formula; functional; interface energy [J m-2]
La2Ni3/ZnO(0001) Schottky contact; r2SCAN; -3.79
TiAl3 on diamond(111); r2SCAN; 3.19